Calculated properties

Task: estimate the r2SCAN result for triclinic K2Se2O5 [P1, No. 1].
Answer: electron effective mass at 5° from the a axis 1.1 mₑ, electron effective mass m_e* (7° off the b-axis) 7.1 mₑ and m_e* (5° from c*) 32 mₑ

Task: estimate the HSE06 + SOC result for holes in W2NiB2 [Immm].
Answer: Seebeck coefficient at 300 K and a carrier concentration of 1e+18 cm⁻³ -6 μV/K, Seebeck coefficient at 300 K and a carrier concentration of 1e+19 cm⁻³ -4 μV/K, Seebeck coefficient at 300 K and a carrier concentration of 1e+20 cm⁻³ 8 μV/K and Seebeck coefficient at 300 K and a carrier concentration of 1e+21 cm⁻³ 51 μV/K

Q: What does r2SCAN+rVV10 shifted to the HSE06 gap give for C18H16Cl2 [P-1]?
A: The direct absorption onset at α = 1 μm⁻¹ is 4.16 eV, the computed absorption onset energy minus bandgap is 0.12 eV, the direct absorption onset at α = 10 μm⁻¹ is 4.16 eV, the α_dir(589 nm) is 0.00 per μm and the ideal solar cell efficiency for a 0.5 μm thick absorber with direct absorption only is 0.0 %.

Task: estimate the optB86b-vdW result for hexagonal Kr [P63/mmc, No. 194] (at 3 GPa).
Answer: softest optical mode frequency at q = 0 (negative if unstable) 47.41 1/cm

Q: What does HSE06 + SOC give for electrons in BiInS2 [R-3m]?
A: The Seebeck coefficient at 600 K and a carrier concentration of 1e+18 cm⁻³ is -3 μV/K, the Seebeck coefficient at 600 K and a carrier concentration of 1e+19 cm⁻³ is -3 μV/K, the Seebeck coefficient at 600 K and a carrier concentration of 1e+20 cm⁻³ is -3 μV/K and the Seebeck coefficient at 600 K and a carrier concentration of 1e+21 cm⁻³ is -3 μV/K.

Q: What does r2SCAN with HSE06 band edges give for a vacancy on the Ga sublattice in monoclinic La2GaN3 [C2/c, No. 15] (in equilibrium with the phases into which the crystal would decompose) (remark: further charges may be stable)?
A: The formation energy (charge +3, Fermi level at VBM) is 0.55 eV, the formation energy (charge +2, Fermi level at VBM) is 1.81 eV, the formation energy (charge +1, Fermi level at VBM) is 2.94 eV, the formation energy (charge 0, Fermi level at VBM) is 4.34 eV, the formation energy (charge -1, Fermi level at VBM) is 5.79 eV and the formation energy (charge -2, Fermi level at VBM) is 6.78 eV.

Task: estimate the r2SCAN result for Y3RhGa3Ge2 [P-62m].
Answer: average Bader volume of Y 15.7 Å3, average Bader volume of Rh 22.0 Å3, average Bader volume of Ga 18.0 Å3 and average Bader volume of Ge 26.2 Å3

Task: estimate the r2SCAN+rVV10 result for tetragonal FeCu2Ga4 [I4/mmm, No. 139] (remark: doubtful: a missing or small moment may come from starting with too little spin, or none).
Answer: density of states within about 0.2 eV of the Fermi energy 0.435 states/eV per atom

Q: What does r2SCAN give for a (112) slab of tetragonal YCu2Ge2 [I4/mmm, No. 139]?
A: The workfunction is 4.35 eV.

Q: What does r2SCAN+rVV10 give for cubic Ba4SiP4 [P-43n, No. 218] (at 600 K)?
A: The frequency at 50% cumulative lattice thermal conductivity is 29 1/cm and the frequency at 90% cumulative lattice thermal conductivity is 47 1/cm.

Q: What does Boltzmann equation in the hybrid HSE06 give for spinel MgCr2O4 (remark: without scattering by spins)?
A: The max/min LTC anisotropy at 300 K (DFT-HSE06 + BTE) is 1.00, the lowest directional lattice thermal conductivity at 300 K from the Boltzmann transport equation with HSE06 is 60.43 W m⁻¹ K⁻¹ and the HSE06-BTE ⟨κ_l⟩ at 300 K is 60.43 W m⁻¹ K⁻¹.

Task: estimate the r2SCAN result for orthorhombic ZrCuGaAl [Pmmm, No. 47].
Answer: volume-normalized absorption cross section of a small nanosphere in water (400–700 nm) 13 μm²/μm³ and volume-normalized absorption cross section of a small nanosphere in water (700–1350 nm) 7.2 μm²/μm³

Task: estimate the HSE06 result for a (112) slab of tetragonal Si2BAs [I-42d, No. 122] (top layer Si, then Si and BAs, from the bulk band edges).
Answer: surface ionization potential 5.48 eV

Q: What does PET-OMat-S (machine-learned potential) give for As substituting for Pd in C11b Ti2Pd (1 in 9)?
A: The energy of substitution is -0.33 eV.

Q: What does r2SCAN+U give for monoclinic Na2FeH2F8 [C2/m, No. 12]?
A: The mean local plus induced spin moment per Fe atom is 4 Bohr magnetons.

Q: What does HSE12 give for KTe [P63/mmc]?
A: The computed smallest valence-to-conduction band gap at the same k-point is 1.764 eV.

Task: estimate the r2SCAN+rVV10 result for monoclinic Sr2AgBiS4 [P2/m, No. 10].
Answer: energy above the convex hull 76 meV per atom, cohesive energy per atom 4.08 eV atom⁻¹, calculated density 5.23 g/cm3 and heat of formation with spin-orbit effects included -1.292 eV atom⁻¹

Q: What does r2SCAN give for tetragonal LiTaO3 [P4mm, No. 99]?
A: The Ta 5d electron count per atom (filled states) is 2.4, the occupied Ta 5d band center relative to the valence band maximum is -3.89 eV, the O 2p electron count per atom (filled states) is 5.0 and the occupied O 2p band center relative to the valence band maximum is -2.51 eV.

Q: What does r2SCAN with HSE06 band edges give for zircon-type ScVO4 (remark: only lower bounds)?
A: The n-type doping limit below the CBM is -0.28 eV.

Task: estimate the HSE06 result for cubic Pb2Pm2O7 [Fd-3m, No. 227] (remark: 4f levels left out).
Answer: computed band gap 2.22 eV

Task: estimate the r2SCAN result for orthorhombic Cs2MoIO4F5 [Cmc21, No. 36].
Answer: volume 19.2 Å³ per atom

Task: estimate the r2SCAN result for monoclinic Rb2PbAs2O7 [C2/c, No. 15].
Answer: V_zz(As) 14.6 ×10²¹ V/m², As quadrupolar asymmetry parameter η_Q 0.14, As NQCC (absolute value) 109 MHz and max. NQR freq. (As) 54.9 MHz

Task: estimate the r2SCAN result for orthorhombic Ba2PdCuAl4 [Amm2, No. 38].
Answer: ω_p 3.71 eV, v_F,rms 5.12 ×10⁵ m/s, resistivity–mean free path product (ρλ) 19.5 ×10⁻¹⁶ Ω m², lowest plasma frequency ω_p 2.86 eV, max. plasma freq. 4.24 eV and resistivity scaling figure of merit ρλ for the best axis 15.8 ×10⁻¹⁶ Ω m²

Q: What does r2SCAN give for MgZr2Si [P4/mmm] (on the lattice of MgZr2Ga)?
A: The in-plane ρλ product is 9.860 10⁻¹⁶ Ω m² and the bulk resistivity × MFP, c direction is 11.27 10⁻¹⁶ Ω m².

Q: What does r2SCAN+rVV10 give for amorphous Si64B36 oxynitride with 64% N (remark: a learned potential made the glass)?
A: The clamped-ion relative permittivity is 3.22 and the static dielectric constant is 6.02.

Q: What does r2SCAN give for monoclinic Y4Co2Ga5 [P2/m, No. 10]?
A: The Y 4d partial density of states at the Fermi level per eV per Y atom is 0.56, the Co 3d partial density of states at the Fermi level per eV per Co atom is 0.60, the Ga 4s partial density of states at the Fermi level per eV per Ga atom is 0.033 and the Ga 4p partial density of states at the Fermi level per eV per Ga atom is 0.44.

Q: What does r2SCAN+rVV10 give for a Pnma Sb2S3(100)/I-42d AgAlTe2(101) junction?
A: The interfacial work of separation is 0.234 J/m^2, the smallest cross-interface atomic separation is 2.37 angstrom and the interface dipole barrier is -0.442 eV.

Q: What does r2SCAN give for C36 MgNi2 [P63/mmc]?
A: The Ni 3d electron count per atom (filled states) is 9.0 and the E_F-referenced center of mass of the occupied Ni 3d partial DOS is -1.93 eV.

Q: What does r2SCAN give for a (11-20) slab of hexagonal Cs3B6H12Se4Br [P63mc, No. 186] (top layer 2 H, then Cs)?
A: The computed band gap at the surface is 3.43 eV.

Task: estimate the r2SCAN result for a neutral Cu vacancy in CaCuSn [Imm2] (site 4d at 0 0.07 0.38, Cu-rich).
Answer: defect formation energy without geometry optimisation 0.68 eV and change in total magnetization 0.0 Bohr magnetons

Task: estimate the r2SCAN result for orthorhombic CaScZr2N4 [Imma, No. 74].
Answer: volume-normalized absorption cross section of a small nanosphere in water (400–700 nm) 4.3 μm²/μm³ and volume-normalized absorption cross section of a small nanosphere in water (700–1350 nm) 30 μm²/μm³

Q: What does r2SCAN+rVV10 shifted to the HSE06 gap give for monoclinic C4H16B10 [C2/c, No. 15]?
A: The direct absorption onset at α = 1 μm⁻¹ is 7.16 eV, the computed absorption onset energy minus bandgap is 0.06 eV, the direct absorption onset at α = 10 μm⁻¹ is 7.42 eV, the α_dir(589 nm) is 0.00 per μm and the ideal solar cell efficiency for a 0.5 μm thick absorber with direct absorption only is 0.0 %.